First-principles data

formula	space group	method	result
hexagonal ZrO	-	DFT (PBE)	unit cell volume (Z = 3) 78.12 Å³; volume per atom 13.02 Å³
BaMoSbO6	#149	rMS-RPBEl	unit cell volume (9 atoms) 146.6 Å³